r2SCAN with HSE06 band edges predicts that Al on Sn's site in Lu2Sn2O7 (Fd-3m) (remark: further charges may be stable) has an E_ZPL (electron capture, initial charge 0) of 3.46 eV, an E_rel (e⁻ capture at q = 0) of 1.21 eV, an average phonon energy ⟨ħω⟩ for electron trapping at a defect of charge 0 of 52 meV, a lower bound on the Huang–Rhys factor S for electron capture in charge state 0 of 23.2, a configuration-coordinate crossing-point barrier for electron capture by the 0 charge state of 1.04 eV and a PL band maximum ħω_max for radiative capture of a CBM electron in charge state 0 of 2.24 eV.

r2SCAN with HSE06 band edges gives Ge at the Sb position (Ge_Sb) in Sr3Ga3SbSi2O14 (P321) (remark: further charges may be stable) an E_ZPL (electron capture, initial charge 0) of 3.66 eV, an E_rel (e⁻ capture at q = 0) of 1.53 eV, an average phonon energy ⟨ħω⟩ for electron trapping at a defect of charge 0 of 58 meV, a lower bound on the Huang–Rhys factor S for electron capture in charge state 0 of 26.2, a configuration-coordinate crossing-point barrier for electron capture by the 0 charge state of 0.74 eV and a PL band maximum ħω_max for radiative capture of a CBM electron in charge state 0 of 2.13 eV.

r2SCAN with HSE06 band edges gives the O self-interstitial (O_i) in CaSeO4 (I4_1/a) a 0–0 transition energy for hole capture starting from charge state -2 of 3.59 eV, a Franck-Condon shift d_FC for capture of a hole by a center of charge -2 of 1.50 eV, a mean phonon energy of the q → q + 1 hole-capture transition with q = -2 of 38 meV, a lower bound to the Huang-Rhys S factor for hole capture at a centre in charge state -2 of 39.8, a crossing-point barrier for nonradiative multiphonon hole capture by the center in charge state -2 of 0.73 eV and a PL band maximum ħω_max for radiative capture of a VBM hole in charge state -2 of 2.09 eV.

r2SCAN+rVV10 with HSE06 band edges gives Mg on Ge's site in GeO (Pca21) a 0–0 transition energy for hole capture starting from charge state -1 of 1.87 eV, a Franck-Condon shift d_FC for capture of a hole by a center of charge -1 of 0.50 eV, a mean phonon energy of the q → q + 1 hole-capture transition with q = -1 of 46 meV, a lower bound to the Huang-Rhys S factor for hole capture at a centre in charge state -1 of 10.8, a crossing-point barrier for nonradiative multiphonon hole capture by the center in charge state -1 of 0.96 eV and a PL band maximum ħω_max for radiative capture of a VBM hole in charge state -1 of 1.38 eV.

r2SCAN with HSE06 band edges gives Mg at the Al position (Mg_Al) in Ba3Al4O9 (P-1) (2i position, fractional coordinates 0.41, 0.18, 0.81) (remark: further charges may be stable) an E_ZPL (electron capture, initial charge 0) of 4.00 eV, an E_rel (e⁻ capture at q = 0) of 1.27 eV, an average phonon energy ⟨ħω⟩ for electron trapping at a defect of charge 0 of 56 meV, a lower bound on the Huang–Rhys factor S for electron capture in charge state 0 of 22.8, a configuration-coordinate crossing-point barrier for electron capture by the 0 charge state of 1.47 eV and a PL band maximum ħω_max for radiative capture of a CBM electron in charge state 0 of 2.73 eV.

r2SCAN with HSE06 band edges predicts that Te on the In site (Te_In) in Rb2In2(Te4O10)(TeO3)2 (P-1) (Wyckoff 1f, x = 0.5, y = 0, z = 0.5) (remark: further charges may be stable) has an E_ZPL (electron capture, initial charge +3) of 2.59 eV, an E_rel (e⁻ capture at q = +3) of 1.18 eV, an average phonon energy ⟨ħω⟩ for electron trapping at a defect of charge +3 of 60 meV, a lower bound on the Huang–Rhys factor S for electron capture in charge state +3 of 19.9, a configuration-coordinate crossing-point barrier for electron capture by the +3 charge state of 0.42 eV and a PL band maximum ħω_max for radiative capture of a CBM electron in charge state +3 of 1.41 eV.

r2SCAN with HSE06 band edges predicts that Al at the Si position (Al_Si) in moskvinite-(Y) (KNa2YSi6O15) (Wyckoff position 16j (0.17, 0.15, 0.47)) has an E_ZPL (electron capture, initial charge 0) of 5.16 eV, an E_rel (e⁻ capture at q = 0) of 1.28 eV, an average phonon energy ⟨ħω⟩ for electron trapping at a defect of charge 0 of 68 meV, a lower bound on the Huang–Rhys factor S for electron capture in charge state 0 of 18.8, a configuration-coordinate crossing-point barrier for electron capture by the 0 charge state of 2.92 eV and a PL band maximum ħω_max for radiative capture of a CBM electron in charge state 0 of 3.87 eV.

r2SCAN+rVV10 with HSE06 band edges gives Al at the Si position (Al_Si) in Li2In2SiSe6 (Cc) an E_ZPL (electron capture, initial charge 0) of 1.81 eV, an E_rel (e⁻ capture at q = 0) of 0.76 eV, an average phonon energy ⟨ħω⟩ for electron trapping at a defect of charge 0 of 22 meV, a lower bound on the Huang–Rhys factor S for electron capture in charge state 0 of 34.5, a configuration-coordinate crossing-point barrier for electron capture by the 0 charge state of 0.36 eV and a PL band maximum ħω_max for radiative capture of a CBM electron in charge state 0 of 1.05 eV.

r2SCAN+rVV10 with HSE06 band edges gives Zr at the La position (Zr_La) in LaBi3Te6 (P2_1/m) a 0–0 transition energy for hole capture starting from charge state 0 of 0.89 eV, a Franck-Condon shift d_FC for capture of a hole by a center of charge 0 of 0.11 eV, a PL band maximum ħω_max for radiative capture of a VBM hole in charge state 0 of 0.78 eV and a full width at half maximum of the emission band at 300 K for hole capture at charge 0 of 0.18 eV.

r2SCAN+rVV10 with HSE06 band edges gives Mg at the Sb position (Mg_Sb) in Sb2S6O21 (P-1) (2i position, fractional coordinates 0.24, 0.08, 0.74) (remark: further charges may be stable) an E_ZPL (electron capture, initial charge 0) of 3.99 eV, an E_rel (e⁻ capture at q = 0) of 1.63 eV, an average phonon energy ⟨ħω⟩ for electron trapping at a defect of charge 0 of 71 meV, a configuration-coordinate crossing-point barrier for electron capture by the 0 charge state of 0.86 eV, a PL band maximum ħω_max for radiative capture of a CBM electron in charge state 0 of 2.36 eV and a FWHM at 300 K of the luminescence from electron capture by a centre of charge 0 of 0.85 eV.

r2SCAN with HSE06 band edges gives F at the Se position (F_Se) in ordered ZnSe0.5S0.5 (R3m) a 0–0 transition energy for hole capture starting from charge state -1 of 1.67 eV, a Franck-Condon shift d_FC for capture of a hole by a center of charge -1 of 0.76 eV, a PL band maximum ħω_max for radiative capture of a VBM hole in charge state -1 of 0.91 eV and a full width at half maximum of the emission band at 300 K for hole capture at charge -1 of 0.48 eV.

r2SCAN with HSE06 band edges predicts that O at the F position (O_F) in double perovskite Cs2NaScF6 has an E_ZPL (electron capture, initial charge 0) of 4.85 eV, an E_rel (e⁻ capture at q = 0) of 1.59 eV, an average phonon energy ⟨ħω⟩ for electron trapping at a defect of charge 0 of 46 meV, a lower bound on the Huang–Rhys factor S for electron capture in charge state 0 of 34.6 and a PL band maximum ħω_max for radiative capture of a CBM electron in charge state 0 of 3.26 eV.

r2SCAN with HSE06 band edges gives Nb at the Hf position (Nb_Hf) in CaHfTi2O7 (P-1) (2i position, fractional coordinates 0.5, 0.76, 0.97) a 0–0 transition energy for hole capture starting from charge state 0 of 3.92 eV, a Franck-Condon shift d_FC for capture of a hole by a center of charge 0 of 0.49 eV, a mean phonon energy of the q → q + 1 hole-capture transition with q = 0 of 83 meV, a lower bound to the Huang-Rhys S factor for hole capture at a centre in charge state 0 of 5.9, a crossing-point barrier for nonradiative multiphonon hole capture by the center in charge state 0 of 6.03 eV and a PL band maximum ħω_max for radiative capture of a VBM hole in charge state 0 of 3.43 eV.

r2SCAN with HSE06 band edges predicts that Nb at the Zr position (Nb_Zr) in La2Zr2O7 (C2/m) has a 0–0 transition energy for hole capture starting from charge state 0 of 4.54 eV, a Franck-Condon shift d_FC for capture of a hole by a center of charge 0 of 1.17 eV, a mean phonon energy of the q → q + 1 hole-capture transition with q = 0 of 77 meV, a lower bound to the Huang-Rhys S factor for hole capture at a centre in charge state 0 of 15.1 and a PL band maximum ħω_max for radiative capture of a VBM hole in charge state 0 of 3.37 eV.

r2SCAN with HSE06 band edges predicts that Al on Si's site in moganite (SiO2) (C2/c) (site 8f at 0.17 0.25 0.15) (remark: further charges may be stable) has an E_ZPL (electron capture, initial charge 0) of 5.23 eV, an E_rel (e⁻ capture at q = 0) of 1.40 eV, an average phonon energy ⟨ħω⟩ for electron trapping at a defect of charge 0 of 91 meV, a lower bound on the Huang–Rhys factor S for electron capture in charge state 0 of 15.4, a configuration-coordinate crossing-point barrier for electron capture by the 0 charge state of 2.61 eV and a PL band maximum ħω_max for radiative capture of a CBM electron in charge state 0 of 3.83 eV.

r2SCAN with HSE06 band edges gives Li at the Ca position (Li_Ca) in ordered CaSe0.2S0.8 (C2/m) (4i position, fractional coordinates 0.4, 0, 0.6) (remark: further charges may be stable) an E_ZPL (electron capture, initial charge 0) of 2.67 eV, an E_rel (e⁻ capture at q = 0) of 0.51 eV, an average phonon energy ⟨ħω⟩ for electron trapping at a defect of charge 0 of 27 meV, a lower bound on the Huang–Rhys factor S for electron capture in charge state 0 of 18.8, a configuration-coordinate crossing-point barrier for electron capture by the 0 charge state of 2.27 eV and a PL band maximum ħω_max for radiative capture of a CBM electron in charge state 0 of 2.16 eV.